Formula	Symmetry	Theory	Result
NbFeSi	Pnma	PBEsol	net moment 0.0 μB per atom
BaCuOsO5	C2/c	r²SCAN+U	mean Bader basin volume (Ba) 22.6 Å³; mean Bader basin volume (Cu) 12.8 Å³; mean Bader basin volume (Os) 9.6 Å³; mean Bader basin volume (O) 12.9 Å³
PtTe	#166	SCAN	energy of formation -0.5 eV per atom
Tl2FeIrO6	R-3	r²SCAN+U	sizes of spin moments (with spin-orbit coupling, Fe) 3.96 μB